Q: What does SCAN give for Ca2MgSe3 [P-3m1]?
A: The conventional cell volume (Z = 1) is 144.9 Å³.